First-principles data

Q: What does r2SCAN+U give for Co2FeGeO6 (R3)?
A: The gap slope with pressure is -6.6 meV/GPa, the computed gap slope with log volume is 1.43 eV, the computed least direct gap slope with log volume is 1.48 eV, the log moment slope with log volume is 0.39 and the hydrostatic bulk modulus is 216 GPa.

Task: estimate the r2SCAN+U result for MnFeGaO4 (Imma).
Answer: gap slope with pressure -13.7 meV/GPa, computed gap slope with log volume 2.45 eV, computed least direct gap slope with log volume 2.45 eV, log moment slope with log volume 0.17 and hydrostatic bulk modulus 179 GPa

Q: What does r2SCAN+rVV10 give for silver tungsten sulfide (P-42m)?
A: The gap slope with pressure is -55.3 meV/GPa, the computed gap slope with log volume is 0.98 eV, the computed least direct gap slope with log volume is 0.60 eV and the hydrostatic bulk modulus is 17.7 GPa.

Task: estimate the r2SCAN meta-GGA result for MgB12 (Fm-3m).
Answer: gap slope with pressure -5.7 meV/GPa, computed gap slope with log volume 1.19 eV, computed least direct gap slope with log volume -0.12 eV and hydrostatic bulk modulus 209 GPa

Q: What does r2SCAN+U give for BaMnV2O8 (P-3)?
A: The gap slope with pressure is 51.9 meV/GPa, the computed gap slope with log volume is -2.04 eV, the computed least direct gap slope with log volume is -1.56 eV, the log moment slope with log volume is -0.03 and the hydrostatic bulk modulus is 39.3 GPa.

Task: estimate the r2SCAN+rVV10 result for Ag3NbTe4 (P-43m).
Answer: gap slope with pressure -23.5 meV/GPa, computed gap slope with log volume 0.55 eV, computed least direct gap slope with log volume 0.17 eV and hydrostatic bulk modulus 23.4 GPa

Q: What does r2SCAN+rVV10 give for C2H5N4Cl (P2_1)?
A: The gap slope with pressure is 0.4 meV/GPa, the computed gap slope with log volume is -0.01 eV, the computed least direct gap slope with log volume is -0.01 eV and the hydrostatic bulk modulus is 14.6 GPa.

Task: estimate the r2SCAN meta-GGA result for La3AsO6 (Cmc21).
Answer: gap slope with pressure -14.6 meV/GPa, computed gap slope with log volume 1.40 eV, computed least direct gap slope with log volume 1.18 eV and hydrostatic bulk modulus 96.5 GPa